Simulation summary

## wurtz-kesterite Ag2ZnSiS4
DFT-r2SCAN results
bulk modulus: 67 GPa

## BiIn5S2Te7 in Cm, monoclinic, on the lattice of BiSb5S2Te7
rVV10 results
mean distance to the nearest neighbour: 2.824 Å
mean distance from the In site to its first shell of neighbours: 3.079 Å

## Ti4NbIn5 in P4/mmm, tetragonal
DFT-r2SCAN results
plasma frequency: 2.82 eV
rms Fermi velocity: 3.37 ×10⁵ m/s
resistivity times mean free path: 23.3 ×10⁻¹⁶ Ω m²
lowest plasma frequency: 1.72 eV
highest plasma frequency: 3.23 eV
resistivity times mean free path along best axis: 18.1 ×10⁻¹⁶ Ω m²

## Ra3MgTa2O9 in P-3m1, trigonal
DFT-r2SCAN results
formation energy: -3.21 eV per atom